According to r2SCAN meta-GGA, the $\mathrm{Sr_{Hf}}$-$\mathrm{La_{Hf}}$ complex in HfO$_{2}$ (space group Pca2$_{1}$) has a metastable (1-/2-) double acceptor level above the valence band of 0.56 eV.

According to DFT (PBEsol), LaNi2GeAs (space group P4/nmm) has a line resistivity at 8 nm linewidth and 300 K (square cross-section) of 34.4 micro-ohm cm.

At the HSE06 hybrid DFT level, the $\mathrm{N_{O}}$-$\mathrm{Cu_{Zn}}$ complex in B4 ZnO shows a pairing energy (E$_{F}$ = E$_{v}$ + E$_{g}$/2, energy released on pairing) of 0.43 eV, a pairing energy (n-type limit, E$_{F}$ = E$_{c}$, energy released on pairing) of 0.31 eV and a pairing energy (neutral pair from neutral constituents, energy released on pairing) of 0.43 eV.

According to r2SCAN meta-GGA, La$_{2}$IrSn$_{2}$ (space group C2/m) has an unscreened free-carrier plasma energy ħω_p of 2.36 eV, a minimum principal-axis bare plasma energy ħω_p,min of 1.97 eV, a lowest plasmon energy of 12.98 eV, a solar absorptance α$_{s}$ (opaque) of 51 %, a visible transmittance T$_{vis}$ at a film thickness of 10 nm of 26 % and a hyperbolic bandwidth of 0.00 eV.

At the DSH level, Rb$_{3}$Al$_{2}$GaBi$_{3}$H$_{3}$ (space group R3) (+3% uniaxial strain along [1-100]) shows a computed energy gap of 0.85 eV.

According to r2SCAN+U+rVV10, KNiAsCl$_{6}$ (space group P312) has a distance to the convex hull of 57 meV/atom and a density of 2.69 g/cc.

According to r2SCAN meta-GGA, Ta$_{2}$MoB$_{6}$ (space group P6/mmm) has a heat of formation of -0.55 eV per atom.

At the r2SCAN meta-GGA level, PdAu$_{5}$Zn$_{6}$ (space group Immm) shows a reflectance at 450 nm of 55 %, a reflectance at 550 nm of 65 %, a reflectance at 633 nm of 86 % and a reflectance at 650 nm of 88 %.

At the r2SCAN meta-GGA level, Sr$_{2}$Au$_{5}$Ga$_{2}$ (space group P4/mmm) shows a V$_{zz}$(Ga) of 2.44 ×10²¹ V/m², an asymmetry parameter of the electric field gradient at Ga of 0.00, an absolute value of eQV_zz/h at the gallium nucleus of 10.1 MHz and a maximum gallium nuclear quadrupole resonance (NQR) frequency of 5.05 MHz.

According to HSE06+SOC, conduction electrons in Bi$_{2}$Sn$_{2}$Se$_{5}$ (space group P$\bar{3}$m1) has a S at carrier concentration 1e+18 cm⁻³ and T = 600 K of 95 uV/K, a S at carrier concentration 1e+19 cm⁻³ and T = 600 K of -23 uV/K and a S at carrier concentration 1e+20 cm⁻³ and T = 600 K of -114 uV/K.

According to HSE06 hybrid DFT, the germanium 3d5/2 core state in GeSi$_{3}$ (space group P$\bar{4}$m2) has a core-level binding energy referenced to the VBM of 28.57 eV.

According to r2SCAN meta-GGA, CuGaSeTe (space group I2$_{1}$2$_{1}$2$_{1}$) (+0.8% biaxial strain in the (100) plane) has a lowest Γ-point phonon frequency excluding acoustic modes (imaginary reported as negative) of 60.42 cm^-1.

At the r2SCAN meta-GGA level, InSn2S4 (space group Cmmm) shows a DOS(E$_{F}$) of 0.26 per eV per atom.

According to DFT-LDA, YTiCu6 (space group Pmm2) has a computed energy gap of 0.00 eV.

According to r2SCAN+rVV10, a (10$\bar{2}$)-oriented surface of (SF$_{3}$)(BF$_{4}$) (space group P2$_{1}$/m) has an E$_{surf}$ of 0.12 J/m².

According to r2SCAN meta-GGA, Ti$_{4}$PdZn (space group P4/mmm) has a n(Ti 3d) per atom summed over filled states of 3.0, an occupied Ti 3d band center relative to the Fermi level of -1.41 eV, a n(Pd 4d) per atom summed over filled states of 9.2, an occupied Pd 4d band center relative to the Fermi level of -4.08 eV, a n(Zn 3d) per atom summed over filled states of 9.9 and an occupied Zn 3d band center relative to the Fermi level of -7.29 eV.

At the r2SCAN meta-GGA level, Ca$_{2}$Pt$_{3}$InGa$_{4}$ (space group P$\bar{4}$m2) shows an Im ε$_{inter}$ at ħω = 0.5 eV of 63, an Im ε$_{inter}$ at ħω = 0.75 eV of 43, an Im ε$_{inter}$ at ħω = 1 eV of 32, an Im ε$_{inter}$ at ħω = 1.25 eV of 25, an Im ε$_{inter}$ at ħω = 1.5 eV of 22 and an Im ε$_{inter}$ at ħω = 2 eV of 12.

At the r2SCAN meta-GGA level, kappa-phase Zr$_{9}$Mo$_{4}$Co shows a zirconium phonon band centre of 144 cm^-1, a molybdenum phonon band centre of 165 cm^-1 and a cobalt phonon band centre of 159 cm^-1.

According to DFT-LDA, PtS (space group P4$_{2}$/mmc) (+1.5% biaxial strain in the (001) plane, other dimensions held) (remark: without LO-TO splitting) has a top zone-centre optical mode of 475 cm^-1.

At the r2SCAN meta-GGA level, Ti$_{2}$Fe$_{2}$CoIrAl$_{2}$ (space group P$\bar{4}$m2) shows a ⟨V$_{Bader}$⟩(Ti) of 8.8 Å3, a ⟨V$_{Bader}$⟩(Fe) of 15.1 Å3, a ⟨V$_{Bader}$⟩(Co) of 17.5 Å3, a ⟨V$_{Bader}$⟩(Ir) of 24.2 Å3 and a ⟨V$_{Bader}$⟩(Al) of 5.5 Å3.

At the r2SCAN meta-GGA level, Sr$_{2}$Ag(PO$_{4}$)$_{2}$ (space group C2/m) shows a bulk modulus of 69 GPa.

At the r2SCAN meta-GGA level, a neutral V vacancy in VFePt2 (space group P4/mmm) (32-atom cell) (remark: doubtful) shows an average outward displacement of the defect's nearest neighbors of -0.019 Å and a largest displacement of a host atom of 0.041 Å.

According to rev-vdW-DF2, LuSe$_{3}$ (space group Cmcm) has a DOS within ~0.2 eV of E$_{F}$ of 0.213 states/eV per atom.

According to r2SCAN+U, AlVO3 (space group R3c) has a magnetic moment per atom of 0.40 μB/atom.